Computed values

1. LaTiAsO2 (Cmcm): r2SCAN meta-GGA shear modulus of elasticity 72.7 GPa, E 184 GPa, Poisson ratio (ν) 0.27, density ρ 6.15 g/cm³, bulk modulus B 132 GPa, A^U 0.28
2. C15 HfV2: optB86b-vdW compressional wave velocity v_p 4.01 km/s, shear wave velocity 0.541 km/s, Debye temperature 72.7 K; vs experimental value: Debye temperature 187 K (Laves phase, calorimetric)